Within DFT (PBE), BCuS2 [#160] is found to have a volume of the conventional unit cell (hexagonal axes) of 179.3 Å³ and a number of formula units Z of 3.

FH3K2Mg [#71] was studied in PET-MAD-S 1.6+D3(BJ) (machine-learned potential), where its volume of the conventional unit cell equals 210.6 Å³, its number of formula units Z equals 2 and its volume per atom equals 15.05 Å³.

BrClCuLi [#156] was studied in PET-MAD-S 1.6 (machine-learned potential), where its volume of the conventional unit cell (Z = 1) equals 85.63 Å³ and its volume per atom equals 21.41 Å³.

GeN6Ti2W [#7] was studied in r2SCAN meta-GGA, where its volume of the conventional unit cell equals 981.6 Å³ and its number of formula units Z equals 8.

Within r2SCAN meta-GGA, D022 Ni3V is found to have a volume of the conventional unit cell of 87.04 Å³ and a number of atoms in the cell of 8.

Within DFT (PBE), Hg2N2Zn [#139] is found to have a volume of the conventional unit cell of 159.1 Å³, a number of formula units Z of 2 and a volume per atom of 15.91 Å³.

lithium antimonide [#225] was studied in DFT (PBE), where its volume of the conventional unit cell equals 281.1 Å³, its number of atoms in the cell equals 16 and its volume per atom equals 17.57 Å³.

CrHf2Ir [#123] was studied in HSE06 hybrid DFT, where its volume of the conventional unit cell (Z = 1) equals 68.83 Å³ and its volume per atom equals 17.21 Å³.

BInNP [#187] was studied in r2SCAN+D3(BJ), where its volume of the conventional unit cell (Z = 1) equals 69.26 Å³ and its volume per atom equals 17.31 Å³.

Al2Ga3In2Sb7 [#160] was studied in HSE06 hybrid DFT, where its volume of the conventional unit cell (hexagonal axes, Z = 3) equals 1294 Å³.

Within MACE-MPA-0 (machine-learned potential), NaAgBi2W4O16 [Cm] is found to have a volume of the conventional unit cell (Z = 2) of 686.4 Å³ and a volume per atom of 14.30 Å³.

Within HSE06 hybrid DFT, AlNa2ScSe4 [#10] is found to have a volume of the conventional unit cell (Z = 1) of 176.6 Å³.

Within r2SCAN+U, Mn3O25P6Si2 [#167] is found to have a volume of the conventional unit cell (hexagonal axes, 216 atoms) of 2748 Å³ and a volume per atom of 12.72 Å³.

Within BKS (force field), low cristobalite (silica) is found to have a volume of the conventional unit cell of 157.9 Å³, a number of formula units Z of 4 and a volume per atom of 13.16 Å³.

CrF6Y [#148] was studied in DFT (PBEsol), where its volume of the conventional unit cell (hexagonal axes) equals 400.6 Å³ and its number of atoms in the cell equals 24.

Se2Br2 [Pbcn] was studied in r2SCAN+rVV10, where its volume of the conventional unit cell (Z = 4) equals 506.6 Å³ and its volume per atom equals 31.66 Å³.

Within HSE06 hybrid DFT, Ir2NiPt [#119] is found to have a volume of the conventional unit cell of 107.4 Å³ and a number of formula units Z of 2.

LuN [Fm-3m] was studied in optB88-vdW, where its volume of the conventional unit cell (8 atoms) equals 106.9 Å³ and its volume per atom equals 13.37 Å³.

AuSn2Sb [R3m] was studied in PET-OMAD-S (machine-learned potential), where its volume of the conventional unit cell (hexagonal axes, Z = 3) equals 308.7 Å³ and its volume per atom equals 25.73 Å³.

CHfNTi [#10] was studied in PET-OMat-S (machine-learned potential), where its volume of the conventional unit cell (8 atoms) equals 88.28 Å³ and its volume per atom equals 11.03 Å³.

Within r2SCAN meta-GGA, InNiPr [#189] is found to have a volume of the conventional unit cell of 196.0 Å³ and a number of formula units Z of 3.

Heusler Ag2InSc was studied in DFT-LDA, where its volume of the conventional unit cell equals 286.3 Å³ and its number of formula units Z equals 4.

IrMoO5 [Pm] was studied in DFT (PBEsol), where its volume of the conventional unit cell (7 atoms) equals 90.49 Å³.

ordered Ca2Si0.5Ge0.5O4 [#22] was studied in HISS, where its volume of the conventional unit cell (56 atoms) equals 753.1 Å³.